Simulation summary

formula, space group, case, theory, remark, result, experiment
Cs2MgZnP2, P-4m2, -, PET-OMat-S (machine-learned potential), -, VRH shear modulus G 14.31 GPa; Hill-averaged Young's modulus 34.37 GPa; c11 56.46 GPa; c12 6.88 GPa; c13 10.53 GPa; c33 20.40 GPa, -
LaN2W, P4/mmm, -, PET-OMat-S (machine-learned potential), -, VRH shear modulus G 119.9 GPa; Hill-averaged Young's modulus 291.0 GPa; c11 535.6 GPa; c12 105.5 GPa; c13 89.18 GPa; c33 153.1 GPa, -
C2N2Ti3V, Cmmm, -, GFN1-xTB (tight binding), -, VRH shear modulus G 128.4 GPa; Hill-averaged Young's modulus 329.0 GPa; VRH Poisson's ratio 0.281; polycrystalline P-wave velocity 8.559 km s⁻¹; isotropic aggregate V_S 4.724 km s⁻¹; θ_D^el 756.5 K, -
InSc2Te, R3m, -, MACE-MPA-0 (machine-learned potential), -, VRH shear modulus G 26.88 GPa; Hill-averaged Young's modulus 69.60 GPa; c11 80.97 GPa; c12 39.29 GPa; c13 45.39 GPa; c33 88.46 GPa, -
CoEuZn3, Pm-3m, -, SevenNet-l3i5 (machine-learned potential), -, VRH shear modulus G 24.04 GPa; Hill-averaged Young's modulus 63.47 GPa; c11 146.4 GPa; c12 14.88 GPa; c44 10.33 GPa; VRH Poisson's ratio 0.320, -
BrHIY, P-3m1, -, PET-MAD-S 1.6+D3(BJ) (machine-learned potential), -, VRH shear modulus G 18.69 GPa; Hill-averaged Young's modulus 46.14 GPa; c11 99.75 GPa; c12 24.51 GPa; c13 5.39 GPa; c33 33.54 GPa, -
Mg2ScZn6, P6/mmm, -, SevenNet-l3i5 (machine-learned potential), -, VRH shear modulus G 18.44 GPa; Hill-averaged Young's modulus 50.31 GPa; c11 107.0 GPa; c12 62.86 GPa; c13 38.01 GPa; c33 80.02 GPa, -
rock-salt potassium chloride, -, -, vdW-DF2, -, VRH shear modulus G 11.98 GPa; Hill-averaged Young's modulus 30.62 GPa; c11 53.73 GPa; c12 7.53 GPa; c44 7.47 GPa, "shear modulus 9.51 GPa (NaCl structure, polycrystal, 298 K, Voigt-Reuss-Hill average of single-crystal constants, from single-crystal elastic constants), Young's modulus 23 GPa (polycrystal, 298 K), C11 39.8 GPa (rock-salt, single crystal, 293 K), C12 6.9 GPa (sylvite, single crystal, 298 K), C44 6.31 GPa (NaCl type, single crystal, 298 K, adiabatic)"
Mg4NbPN6, Cm, -, PET-OMAD-S (machine-learned potential), -, VRH shear modulus G 64.46 GPa; Hill-averaged Young's modulus 167.2 GPa; VRH Poisson's ratio 0.297; polycrystalline P-wave velocity 7.982 km s⁻¹; isotropic aggregate V_S 4.290 km s⁻¹; θ_D^el 622.0 K, -
MoN2Zn, P63/mmc, -, PBEsol, -, VRH shear modulus G 114.3 GPa; Hill-averaged Young's modulus 301.4 GPa; c11 532.6 GPa; c12 202.3 GPa; c13 138.8 GPa, -
CdK2Pb, Cmcm, -, SG4, -, VRH shear modulus G 7.82 GPa; Hill-averaged Young's modulus 19.62 GPa; VRH Poisson's ratio 0.253; polycrystalline P-wave velocity 2.333 km s⁻¹; isotropic aggregate V_S 1.341 km s⁻¹; θ_D^el 131.9 K, -
Hg4Se2Te5Zn3, R3m, -, Stillinger-Weber (force field), -, VRH shear modulus G 17.60 GPa; Hill-averaged Young's modulus 47.18 GPa; c11 72.11 GPa; c12 36.86 GPa; c13 35.95 GPa; c33 81.63 GPa, -
Bi2O6Se, Ccce, -, PBEsol, -, VRH shear modulus G 43.71 GPa; Hill-averaged Young's modulus 116.3 GPa; VRH Poisson's ratio 0.330; polycrystalline P-wave velocity 4.663 km s⁻¹; isotropic aggregate V_S 2.348 km s⁻¹, -
AlPd7, Fm-3m, -, PET-OMat-S (machine-learned potential), -, VRH shear modulus G 41.71 GPa; Hill-averaged Young's modulus 115.2 GPa; c11 187.9 GPa; c12 148.8 GPa; c44 68.85 GPa; VRH Poisson's ratio 0.381, -
KFeO3, Pm-3m, -, PET-OMat-S (machine-learned potential), -, VRH shear modulus G 59.25 GPa; Hill-averaged Young's modulus 145.6 GPa; c11 186.8 GPa; c12 40.58 GPa; c44 51.48 GPa; VRH Poisson's ratio 0.228, -
Eu2Co4AsP3, Amm2, -, PET-OMat-S (machine-learned potential), doubtful: it relaxed to a cell whose proportions differ from the given one's by over 8%, VRH shear modulus G 28.25 GPa; Hill-averaged Young's modulus 74.08 GPa; VRH Poisson's ratio 0.311; polycrystalline P-wave velocity 3.727 km s⁻¹; isotropic aggregate V_S 1.951 km s⁻¹; θ_D^el 258.8 K, -
CoIrLaSi2, I-4m2, -, MACE-MPA-0 (machine-learned potential), -, VRH shear modulus G 71.57 GPa; Hill-averaged Young's modulus 180.9 GPa; c11 218.9 GPa; c12 80.38 GPa; c13 90.66 GPa; c33 188.9 GPa, -
Br3CaIn, R3m, using the CaInCl3 cell parameters, r²SCAN, -, VRH shear modulus G 10.94 GPa; Hill-averaged Young's modulus 29.92 GPa; c11 53.93 GPa; c12 28.12 GPa; c13 33.35 GPa, -
AsNaSn, P63mc, -, PET-MAD-S 1.6 (machine-learned potential), -, VRH shear modulus G 20.99 GPa; Hill-averaged Young's modulus 51.95 GPa; c11 74.06 GPa; c12 19.65 GPa; c13 20.54 GPa; c33 39.58 GPa, -
GaNb2O8Sc, P-1, 2/2 SL, MACE-MPA-0 (machine-learned potential), -, VRH shear modulus G 59.92 GPa; Hill-averaged Young's modulus 160.3 GPa; VRH Poisson's ratio 0.337; polycrystalline P-wave velocity 6.911 km s⁻¹; isotropic aggregate V_S 3.424 km s⁻¹; θ_D^el 505.4 K, -
KRb2Pb2Cl8, P-1, -, PET-MAD-S 1.6 (machine-learned potential), -, VRH shear modulus G 5.69 GPa; Hill-averaged Young's modulus 13.94 GPa; VRH Poisson's ratio 0.226; polycrystalline P-wave velocity 2.429 km s⁻¹; isotropic aggregate V_S 1.446 km s⁻¹; θ_D^el 136.4 K, -
Ca2PoTe, P4/mmm, -, r²SCAN, -, VRH shear modulus G 24.62 GPa; Hill-averaged Young's modulus 60.71 GPa; excess enthalpy over a mechanical mixture of Fm-3m CaPo and Fm-3m CaTe 5.042 meV per atom; VRH Poisson's ratio 0.233; polycrystalline P-wave velocity 3.717 km s⁻¹; isotropic aggregate V_S 2.193 km s⁻¹, -
CdS3TeZn3, Amm2, -, Stillinger-Weber (force field), -, VRH shear modulus G 33.66 GPa; Hill-averaged Young's modulus 88.86 GPa; highest Gamma-point phonon wavenumber of the calculated cell 434.7 1/cm; excess enthalpy over a mechanical mixture of Amm2 CdZn3S4 and Amm2 CdZn3Te4 78.41 meV per atom; VRH Poisson's ratio 0.320; polycrystalline P-wave velocity 5.160 km s⁻¹, -
Nb3Sc4Si4V, I-42m, -, MACE-MPA-0 (machine-learned potential), doubtful: the cell is unstable against strain in DFT, VRH shear modulus G 43.08 GPa; Hill-averaged Young's modulus 115.5 GPa; VRH Poisson's ratio 0.341; polycrystalline P-wave velocity 6.100 km s⁻¹; isotropic aggregate V_S 2.999 km s⁻¹; θ_D^el 382.8 K, -